Simulation summary

AuMgAs (Pnma) by r2SCAN+rVV10 → cell volume V (Z = 4) 227.9 Å³